Computed values

r²SCAN+rVV10 run on brownmillerite Ba2In2O5(100)/cubic InAs(100) interface finished: shortest distance across = 2.03 Å
r²SCAN+rVV10 run on I4/mcm Hf2Ge(211) on R-3m RbYS2(0001) finished: shortest distance across = 3.78 Å, interface dipole = 2.34 eV
r²SCAN+rVV10 run on Fd-3m ZrW2(111) on Fdd2 PdF4(100) finished: shortest distance across = 1.89 Å
r²SCAN+rVV10 run on TiSi2(111) [Fddd]/monoclinic HfO2(11-1) interface finished: shortest distance across = 1.68 Å, interface dipole = 0.98 eV
r²SCAN+rVV10 run on cubic LaMg2(100)/orthorhombic AlGaN2(010) [wurtzite (10-10)] interface finished: shortest distance across = 2.07 Å, interface dipole = -1.81 eV
r²SCAN+rVV10 run on cubic CoAl2O4(100)/tetragonal Cu2ZnSnSe4(100) interface finished: shortest distance across = 1.96 Å
r²SCAN+rVV10 run on NaCl-type ThGe(100)/tetragonal TaP(001) interface finished: shortest distance across = 2.61 Å, contact potential = -0.758 eV
r²SCAN+rVV10 run on orthorhombic Ir2Si(001)/rhombohedral Sb2TeSe2(0001) interface finished: shortest distance across = 2.56 Å
r²SCAN+rVV10 run on hexagonal NdGa2(10-12)/cubic GaSb(100) interface finished: shortest distance across = 2.48 Å, interface dipole = -1.18 eV
r²SCAN+rVV10 run on cubic LaTe(100)/cubic BP(110) interface, lattice match 2 finished: shortest distance across = 2.78 Å, interface dipole = -2.23 eV
r²SCAN+rVV10 run on Fm-3m Au(100) on Fm-3m LiI(100), fit 2 finished: shortest distance across = 2.94 Å, interface dipole = 1.18 eV
r²SCAN+rVV10 run on trigonal MgBr2(0001)/cubic Si(100) interface, lattice match 4 finished: shortest distance across = 3.62 Å, interface dipole = -0.410 eV
r²SCAN+rVV10 run on Pbam Y4C5(010) on F-43m ZnS(110) finished: shortest distance across = 1.97 Å, interface dipole = -1.53 eV
r²SCAN+rVV10 run on WC-type MoP(10-10)/cubic AlAs(110) interface finished: shortest distance across = 2.34 Å, interface dipole = 0.90 eV
r²SCAN+rVV10 run on C2/m Nb2Se(001) on P63mc BeO(10-10) finished: shortest distance across = 2.56 Å, interface dipole = -0.144 eV
r²SCAN+rVV10 run on TaN(10-11) [P-62m]/cubic Cu3TaSe4(110) interface finished: shortest distance across = 1.87 Å, interface dipole = -0.19 eV
r²SCAN+rVV10 run on Im-3m Fe(110) on P42/mnm MgF2(100) finished: shortest distance across = 2.11 Å, interface dipole = 0.24 eV
r²SCAN+rVV10 run on tetragonal Nb5Te4(110)/cubic Y2O3(110) interface finished: shortest distance across = 2.05 Å, interface dipole = 1.58 eV
r²SCAN+rVV10 run on stannite Cu2CdGeTe4(110)/SiO2(100) [I-42d] interface finished: shortest distance across = 1.86 Å
r²SCAN+rVV10 run on Pm-3m RbGeI3(100) on P3121 BaZnO2(01-12) finished: shortest distance across = 1.73 Å
r²SCAN+rVV10 run on tetragonal CoPt(001)/cubic PbS(100) interface finished: shortest distance across = 2.21 Å
r²SCAN+rVV10 run on rhombohedral Ni3S2(10-11)/antifluorite Li2O(111) interface, lattice match 2 finished: shortest distance across = 1.99 Å, interface dipole = 1.88 eV
r²SCAN+rVV10 run on CsCl-type NdHg(111)/trigonal ZrS2(0001) interface finished: shortest distance across = 2.71 Å, interface dipole = -2.77 eV
r²SCAN+rVV10 run on orthorhombic Cu2SnTe3(010)/orthorhombic CaSO4(100) interface finished: shortest distance across = 2.49 Å, interface dipole = -0.194 eV